Computed values

formula; space group; theory; remark; result
Re2Se4W; P-1; r²SCAN; -; total spin moment 0.00 μB per formula unit
Ruddlesden-Popper Al2La2O7Sr; I4/mmm; r²SCAN; -; total spin moment per formula unit 0.00 μB
AlCuLi2; F-43m; r²SCAN+rVV10; -; total magnetic moment per formula unit 0.00 μB
InN4NbW; P3m1; r²SCAN; -; net magnetic moment 0.11 μB/formula unit
ErPt; Pnma; HSEsol; other calculations of this phase find no net moment; magnetic moment per formula unit 3.10 μB
C12H10MnN4O10; C2/c; r²SCAN+rVV10; -; magnetic moment 0.00 μB/formula unit
MgSn4Te5; I4/m; r²SCAN+rVV10; -; magnetic moment per formula unit 0.00 μB
CoFe2Mn; P4mm; GGA-PBEsol; another spin order may be lower; magnetic moment per formula unit 7.85 μB
Ag2Co5Ni3; Amm2; GGA-PBEsol; another spin order may be lower; magnetic moment per formula unit 10.43 μB
KMg3Ti2Sb3O15; P-3; r²SCAN+rVV10; -; total magnetic moment per formula unit 0.00 μB
α-manganese monoarsenide; -; SCAN; -; total magnetic moment 3.59 μB per formula unit
Hf3O8Sr2; P-1; HSE; -; total spin moment 0.00 μB per formula unit